Zr2VTiSi4 (space group Pm) by PBEsol => unit cell volume (Z = 1) 124.5 Å³, volume per atom 15.57 Å³
sodium indium tin fluoride NaInSnF$_{6}$ (space group P312) by r2SCAN+SOC => unit cell volume 162.3 Å³, number of formula units Z 1
Ce$_{2}$Br$_{5}$Cl (space group Pm) by r2SCAN+U => unit cell volume (8 atoms) 244.0 Å³, volume per atom 30.50 Å³
HfSe2 (space group P42/nmc) by CHGNet 0.3.0+D3(BJ) (machine-learned potential) => unit cell volume (6 atoms) 135.6 Å³